Computed values

When columbite-type nickel(II) niobate (010) (6 O termination above Ni, from the bulk band edges) is calculated with r2SCAN+U, the conduction band minimum below the vacuum level is 5.1 eV.
When the (001) surface of ZnInGaTeSe3 (space group P1) (ending in half a plane of Te over Ga, from the bulk band edges) is calculated with HSE06 hybrid DFT, the conduction band minimum below the vacuum level is 4.1 eV.
We ran HSE06 hybrid DFT on strontium copper borate (101) (space group I-42m, no. 121) (CuO₂ termination above O, from the bulk band edges) and found that its conduction band minimum below the vacuum level is 2.5 eV.
We ran r2SCAN meta-GGA on caesium lanthanum sulfate (100) (space group P2₁/c, no. 14) (Cs termination above 2 O, from the bulk band edges) and found that its conduction band minimum below the vacuum level is 0.6 eV.
When Sr₅Zr₃F₂₂ (010) (space group P2₁2₁2, no. 18) (F (out of 4 F) termination above SrZrF, 3 F (out of 4 F), 5 F, F, Sr₃Zr, F, 5 F, 4 F, SrZrF, SrZrF, 4 F and 5 F, from the bulk band edges) is calculated with r2SCAN meta-GGA, the conduction band minimum below the vacuum level is 2.8 eV.
We ran r2SCAN+rVV10 on Tl₂Cu₂Hf₃Se₈ (001) (space group C2/m, no. 12) (Se termination above Hf and Se, from the bulk band edges) and found that its conduction band minimum below the vacuum level is 4.6 eV.
When Cu₂ZrF₈ (011) (space group I222, no. 23) (F termination above CuF, from the bulk band edges) is calculated with HSE06 hybrid DFT, the conduction band minimum below the vacuum level is 6.3 eV.
When RhTaO₄ (110) (space group I4₁md, no. 109) (2 O termination above RhTa, from the bulk band edges) is calculated with HSE06 hybrid DFT, the conduction band minimum below the vacuum level is 5.0 eV.
In the lab, Cu2O (cuprite, Pn-3m) shows a surface electron affinity of 3.1 eV (300 K, approximate value). When the (010) surface of Cu2O (space group Cmcm) (ending in Cu over O, from the bulk band edges) is calculated with r2SCAN meta-GGA, the conduction band minimum below the vacuum level is 3.8 eV.
We ran HSE06 hybrid DFT on the (100) surface of MgCu2SiSe4 (space group I-42m) (8.5 Å film) (remark: doubtful: the cells may differ in a second way, such as a distortion that only some of them made, so their differences needn't come from the stated change) and found that its conduction band minimum below the vacuum level is 4.4 eV.
When chalcopyrite InAlAs₂ (101) (space group I-42d, no. 122) (a half-occupied layer of As termination above In, from the bulk band edges) is calculated with r2SCAN+rVV10, the conduction band minimum below the vacuum level is 3.8 eV.
We ran r2SCAN meta-GGA on the (111) surface of CdAl4O7 (space group C2/c) (ending in O over Cd, Al and O, from the bulk band edges) and found that its conduction band minimum below the vacuum level is 3.8 eV.
When In₂AlPSb₂ (100) (space group I-4m2, no. 119) (8.8 Å thick layer) is calculated with HISS+SOC, the conduction band minimum below the vacuum level is 3.8 eV.
We ran HISS on a film, in (11-20) orientation, of RbScS₂ (≈10 Å thick, Rb → K substitution at the outermost Rb sites) and found that its conduction band minimum below the vacuum level is 2.1 eV.
We ran r2SCAN meta-GGA on Lu₂ZnO₄ (311) (space group C2/m, no. 12) (2 Lu termination above ZnO₄, from the bulk band edges) and found that its conduction band minimum below the vacuum level is 2.1 eV.
When Ca₂CdAsBi (110) (space group Cmc2₁, no. 36) (8.6 Å thick layer) is calculated with DFT (PBEsol), the conduction band minimum below the vacuum level is 2.8 eV.
When the (011) surface of Pb2HgCrO6 (space group P-1) (ending in Pb (out of PbO) over O (out of PbO) and Hg, from the bulk band edges) is calculated with r2SCAN+rVV10, the conduction band minimum below the vacuum level is 3.4 eV.
We ran r2SCAN meta-GGA on gallium metaphosphate (100) (space group P2₁/c, no. 14) (2 O termination above Ga, from the bulk band edges) and found that its conduction band minimum below the vacuum level is 2.3 eV.
When the (100) surface of HgCd2Te2Se (space group Cmc21) (ending in Cd over Te, from the bulk band edges) is calculated with HSE06 hybrid DFT, the conduction band minimum below the vacuum level is 4.6 eV.
We ran HSE06 hybrid DFT on the (101) surface of Rb4SSe (space group P4/mmm) (9.0 Å film) and found that its conduction band minimum below the vacuum level is 1.0 eV.
When Cu₂FeAlO₄ (10-10) (space group P-3m1, no. 164) (7.3 Å thick layer) is calculated with r2SCAN+rVV10, the conduction band minimum below the vacuum level is 4.9 eV.
When CuIn₃P₂Te₂ (114) (space group P-4m2, no. 115) (CuIn₃P₂Te₂ termination above CuIn₃P₂Te₂, from the bulk band edges) is calculated with r2SCAN+rVV10, the conduction band minimum below the vacuum level is 4.5 eV.
We ran optB86b-vdW on MgHg₂Te₃ (010) (space group Cc, no. 9) (20.6 Å thick layer) and found that its conduction band minimum below the vacuum level is 4.6 eV.
When Ba₂Sb₂O₂Se₃ (001) (space group C2/m, no. 12) (a half-occupied layer of Se termination above Sb, Se and O, from the bulk band edges) is calculated with HSE06 hybrid DFT, the conduction band minimum below the vacuum level is 3.8 eV.